DFT results

| crystal | symmetry | theory | remark | result |
|---|---|---|---|---|
| orthorhombic Ga5AlCu2La2 | Amm2 | DFT (r2SCAN) | - | unit cell volume 383.1 Å³; number of formula units Z 2 |
| CsKAgSb | Ama2 | r2SCAN+rVV10 | - | cell volume (Z = 4) 601.6 Å³ |
| L12 Au3Pd | Pm-3m | revPBE | - | unit cell volume (4 atoms) 70.36 Å³ |
| monoclinic Al2PCl2Br | P2/m | r2SCAN+rVV10 | - | volume of the unit cell 316.1 Å³; number of atoms in the cell 12 |
| Y3PdSe2 | Fddd | DFT (r2SCAN) | - | unit cell volume 2342 Å³; number of atoms in the cell 96 |
| rhombohedral Rb2BaC2O6 | R-3m | DFT (r2SCAN) | - | unit cell volume (hexagonal axes, 33 atoms) 568.9 Å³ |
| Li2ScTaTe4 | P2/m | DFT (PBE) | - | unit cell volume 194.7 Å³; number of atoms in the cell 8 |
| Rb3WO3F3 | R3 | CHGNet 0.3.0 (machine-learned potential) | - | cell volume V (hexagonal axes, Z = 3) 604.0 Å³ |
| hexagonal Pt3Ta3Ge2Si | P-6 | DFT (PBEsol) | - | volume of the unit cell 140.2 Å³; number of atoms in the cell 9 |
| orthorhombic TaTi3C2V2 | Pmm2 | DFT (PBEsol) | - | unit cell volume 109.9 Å³; number of formula units Z 1 |
| orthorhombic Cd2PbO4 | Pbam | DFT (r2SCAN) | - | unit cell volume (Z = 2) 187.7 Å³ |
| triclinic C6H2B2Cl2Se4 | P-1 | r2SCAN+D3(BJ) | - | cell volume (16 atoms) 306.0 Å³; volume per atom 19.12 Å³ |
| tetragonal Bi3ScLa2Te2 | I4/mmm | DFT (r2SCAN) | - | volume of the unit cell 510.9 Å³; number of formula units Z 2 |
| tetragonal niobium dioxide (NbO2) | I4_1/amd | DFT (r2SCAN) | - | cell volume V 141.8 Å³; number of atoms in the cell 12 |
| HZO (HfZrO4) | C2/m | SevenNet-l3i5 (machine-learned potential) | - | volume of the unit cell (24 atoms) 348.3 Å³ |
| orthorhombic Ni7V | Amm2 | hybrid DFT (HSE06) | - | cell volume (16 atoms) 169.6 Å³ |
| tetragonal InMn2Ti | P4/mmm | MACE-MPA-0 (machine-learned potential) | - | unit cell volume (Z = 1) 62.47 Å³ |
| TaVO5 | I4mm | DFT (PBEsol) | - | conventional cell volume (Z = 2) 235.6 Å³ |
| tetragonal Al5PtTa2 | P4/mmm | EAM (force field) | doubtful: it relaxed to a cell whose proportions differ from the given one's by over 8% | volume of the unit cell (8 atoms) 133.9 Å³ |
| triclinic IrCo2Br8 | P-1 | r2SCAN+U+rVV10 | - | volume of the conventional unit cell 287.1 Å³; number of formula units Z 1 |
| tetragonal NiLa2SiS6 | P4/mmm | PET-OMat-S (machine-learned potential) | - | cell volume V 192.9 Å³; number of atoms in the cell 10 |
| tetragonal Zr2SrBaO6 | P4/mmm | DFT (PBEsol) | - | cell volume (10 atoms) 143.7 Å³; volume per atom 14.37 Å³ |
| orthorhombic AlPtW5Ti | Pmm2 | MACE-MPA-0 (machine-learned potential) | - | unit-cell volume (Z = 1) 125.7 Å³ |
| YRh2GeSi | P4/nmm | DFT (r2SCAN) | - | conventional cell volume (10 atoms) 169.1 Å³ |
| FrRb2Ag3P2 | R-3m | r2SCAN+rVV10 | - | volume of the unit cell (hexagonal axes) 693.8 Å³; number of atoms in the cell 24 |
| hexagonal Cu5ThSb3 | P6_3/mmc | r2SCAN+rVV10 | - | cell volume (18 atoms) 361.6 Å³ |
| triclinic W2ZrNbC4 | P-1 | MACE-MPA-0 (machine-learned potential) | - | volume of the conventional unit cell 179.7 Å³; number of formula units Z 2 |
| trigonal AlIn5P3As3 | P3m1 | DFT (PBEsol) | - | cell volume V 310.4 Å³; number of atoms in the cell 12 |
| trigonal Pt3Ti2Se10 | P-3m1 | PBE+D3(BJ) | - | unit cell volume (15 atoms) 308.5 Å³ |
| orthorhombic EuLiPSe4 | Ama2 | DFT (r2SCAN) | - | unit cell volume 720.2 Å³; number of formula units Z 4 |
| cubic MoNb | Pm-3m | DFT (PBE) | - | unit cell volume (2 atoms) 33.53 Å³ |
| Cu6Sn5 | C2/c | r2SCANh | - | unit cell volume (Z = 4) 773.1 Å³; volume per atom 17.57 Å³ |